Simulation summary

1. RbAgYCl5 (space group C2/c): r2SCAN+rVV10 cell volume V (32 atoms) 950.1 Å³
2. CaCdSi₂P₄ (space group C2): r2SCAN+rVV10 unit cell volume (Z = 2) 339.2 Å³
3. Mo2GeSi3 (space group Amm2): SevenNet-l3i5 (machine-learned potential) volume of the unit cell 169.4 Å³, number of formula units Z 2
4. VMoF6 (space group R3): r2SCAN+U unit-cell volume (hexagonal axes, Z = 6) 631.2 Å³, volume per atom 13.15 Å³
5. Ti₂WNi (space group Fm3̄m): TM cell volume 231.4 Å³, number of atoms in the cell 16
6. Pb₂ZnSnSe₄ (space group R3̄m): DFT (PBEsol) unit-cell volume (hexagonal axes, 24 atoms) 604.0 Å³
7. La₄Mg₃Co₂ (space group P2/m): r2SCAN meta-GGA cell volume (Z = 1) 246.7 Å³
8. La₃Si₂ (space group P4/mbm): DFT (PBEsol) unit-cell volume (10 atoms) 267.6 Å³
9. Zr₃In₂Ga (space group P4/mmm): HSE06 hybrid DFT unit cell volume (Z = 1) 124.6 Å³
10. ordered Cd₀.₆Zn₀.₄Se (space group Cm): PET-MAD-S 1.6 (machine-learned potential) unit cell volume 524.2 Å³, number of atoms in the cell 20
11. zinc-blende TiC: vdW-DF-cx conventional cell volume 103.8 Å³, number of formula units Z 4
12. Hf5ScRh4 (space group P4/mmm): PET-OMat-S (machine-learned potential) unit cell volume 184.9 Å³, number of atoms in the cell 10, volume per atom 18.49 Å³
13. TaCu₂ (space group Immm): PET-OMat-S (machine-learned potential) (remark: doubtful: it relaxed to a cell whose proportions differ from the given one's by over 8%) cell volume (6 atoms) 84.01 Å³
14. Gd₂Ga₃Ge (space group P6̄m2): r2SCAN meta-GGA unit cell volume 126.1 Å³, number of formula units Z 1, volume per atom 21.02 Å³
15. La4YSe5 (space group I4/mmm): r2SCAN+rVV10 conventional cell volume 545.0 Å³, number of formula units Z 2
16. CaBe2Ge2-type GdIr₂Si₂: r2SCAN meta-GGA volume of the unit cell (Z = 2) 167.3 Å³